First-principles data

- CaMg$_2$As$_2$ in P$\bar{3}$m1, Li-on-Mg substitution (LiMg), under the most favorable growth conditions for the defect: r²SCAN with HSE06 band edges formation energy (charge 0, Fermi level at VBM) 0.64 eV, formation energy (charge -1, Fermi level at VBM) 0.67 eV